{"formula": "calcium silver aluminum silicide (CaAg4Al8Si)", "sg": "P4mm", "xc": "r2SCAN", "field gradient Vzz (Ca) [×10²¹ V/m²]": 1.58, "field gradient's asymmetry (Ca)": 0.00, "quadrupole coupling size (Ca) [MHz]": 1.56, "highest NQR line (Ca) [MHz]": 0.333, "field gradient Vzz (Si) [×10²¹ V/m²]": -1.61, "field gradient's asymmetry (Si)": 0.00}
{"formula": "RbNa2Np2O7", "sg": "P-1", "xc": "r2SCAN+U", "field gradient Vzz (Rb) [×10²¹ V/m²]": -1.67, "field gradient's asymmetry (Rb)": 0.08, "quadrupole coupling size (Rb) [MHz]": 5.39, "highest NQR line (Rb) [MHz]": 2.70}
{"formula": "BaSrMgAsP", "sg": "Cmc21", "xc": "r2SCAN+rVV10", "field gradient Vzz (Ba) [×10²¹ V/m²]": 10.8, "field gradient's asymmetry (Ba)": 0.63, "quadrupole coupling size (Ba) [MHz]": 61.4, "highest NQR line (Ba) [MHz]": 32.7, "field gradient Vzz (Sr) [×10²¹ V/m²]": 4.34, "field gradient's asymmetry (Sr)": 0.32}
{"formula": "Ti-Zn-Al compound Ti9ZnAl2", "sg": "P4/mmm", "xc": "r2SCAN", "field gradient Vzz (Zn) [×10²¹ V/m²]": 0.09, "field gradient's asymmetry (Zn)": 0.00, "quadrupole coupling size (Zn) [MHz]": 0.274, "highest NQR line (Zn) [MHz]": 0.082, "field gradient Vzz (Al) [×10²¹ V/m²]": -0.22, "field gradient's asymmetry (Al)": 0.00}